Calculated properties

Q: What does r2SCAN give for half-Heusler yttrium palladium bismuthide?
A: The volume is 25.0 Å³/atom.

Q: What does r2SCAN give for NiAl2Si [Pnma]?
A: The volume is 13.9 Å³/atom.